{"compound": "tetragonal MgZn₂S₃", "space_group": "I4̄m2", "method": "PET-OMAD-S (machine-learned potential)", "unit cell volume [Å³]": 243.4, "number of formula units Z": 2}
{"compound": "monoclinic Ca[B(OH)₄]₂·2H₂O", "space_group": "P2/c", "method": "r2SCAN+rVV10", "unit cell volume (50 atoms) [Å³]": 389.0}
{"compound": "hexagonal Er₃CuAl₃Sn₂", "space_group": "P6̄2m", "method": "r2SCAN", "unit cell volume [Å³]": 190.4, "number of formula units Z": 1, "volume per atom [Å³]": 21.16}
{"compound": "Pd31Se6", "space_group": "Cmm2", "method": "r2SCAN+rVV10", "unit cell volume (Z = 2) [Å³]": 1240}
{"compound": "tetragonal Mn₄Co₅", "space_group": "I4/mmm", "method": "r2SCAN", "unit cell volume (Z = 2) [Å³]": 218.8}
{"compound": "trigonal Ga₅InP₄Sb₂", "space_group": "P3m1", "method": "r2SCAN", "unit cell volume (Z = 1) [Å³]": 286.9}
{"compound": "orthorhombic Cs₂InSb", "space_group": "Amm2", "method": "r2SCAN+rVV10", "unit cell volume (8 atoms) [Å³]": 383.6}
{"compound": "trigonal MgHg₂N₂", "space_group": "P3̄m1", "method": "PW91", "unit cell volume [Å³]": 72.49, "number of formula units Z": 1}
{"compound": "trigonal Pb₅CdSe₃Te₃", "space_group": "P3m1", "method": "r2SCAN", "unit cell volume (Z = 1) [Å³]": 370.1}
{"compound": "Gd2S3-type Y2O3", "space_group": "Pnma", "method": "PBEsol", "unit cell volume [Å³]": 250.6, "number of formula units Z": 4}
{"compound": "Ca2LaCu6", "space_group": "P6/mmm", "method": "r2SCAN", "unit cell volume [Å³]": 179.2, "number of formula units Z": 1, "volume per atom [Å³]": 19.91}
{"compound": "orthorhombic ZrHfO₄", "space_group": "Pmc2₁", "method": "RPBE", "unit cell volume [Å³]": 259.0, "number of formula units Z": 2}
{"compound": "trigonal CsInBiH", "space_group": "P3m1", "method": "PBEsol", "unit cell volume [Å³]": 129.1, "number of formula units Z": 1}
{"compound": "NiIrCuGa", "space_group": "F-43m", "method": "r2SCAN", "unit cell volume (16 atoms) [Å³]": 199.5}
{"compound": "monoclinic NbTaTi₂O₈", "space_group": "C2/m", "method": "PBEsol", "unit cell volume [Å³]": 265.5, "number of formula units Z": 2}
{"compound": "scheelite-type PbWO₄", "method": "HSE06", "unit cell volume [Å³]": 366.8, "number of atoms in the cell": 24}
{"compound": "rhombohedral HgPbSTe", "space_group": "R3m", "method": "LDA", "unit cell volume (hexagonal axes) [Å³]": 390.1, "number of formula units Z": 3}
{"compound": "tetragonal PdZnAl₄", "space_group": "I4₁/amd", "method": "r2SCAN", "unit cell volume (24 atoms) [Å³]": 411.6}
{"compound": "monoclinic TiTa₂Nb₂", "space_group": "C2/m", "method": "PET-OMAD-S (machine-learned potential)", "unit cell volume (Z = 2) [Å³]": 173.5}
{"compound": "rhombohedral Ba₄ZnO", "space_group": "R3̄m", "method": "r2SCAN", "unit cell volume (hexagonal axes) [Å³]": 720.2, "number of formula units Z": 3}
{"compound": "rhombohedral ScAlO₃", "space_group": "R3c", "method": "SevenNet-l3i5 (machine-learned potential)", "unit cell volume (hexagonal axes, 30 atoms) [Å³]": 301.5}
{"compound": "Pb2Zn4SSe5", "space_group": "P3m1", "method": "HSE06", "unit cell volume (12 atoms) [Å³]": 321.5}
{"compound": "monoclinic InGaNSb", "space_group": "Cm", "method": "PET-MAD-S 1.6 (machine-learned potential)", "unit cell volume [Å³]": 161.7, "number of atoms in the cell": 8}
{"compound": "B2 MgAu", "method": "PET-OMat-S (machine-learned potential)", "unit cell volume [Å³]": 36.09, "number of atoms in the cell": 2, "volume per atom [Å³]": 18.04}